MgSO4·H2O (No. 15), point defect O_i
functional: HSE06
double donor level (+2/+1) above Ev: 0.71 eV
double donor level (+2/+1) below Ec: 6.97 eV
donor level (+1/0) above Ev: 1.20 eV
donor level (+1/0) below Ec: 6.47 eV
acceptor level (0/-1) above Ev: 3.89 eV
acceptor level (0/-1) below Ec: 3.78 eV